PBEsol gives BaScTe2F (space group No. 123) a minimum optical phonon frequency ω_min at the Γ point (imaginary modes negative) of 43.48 cm-1 and a κph ∥ c at room temperature of 7.767 W/mK.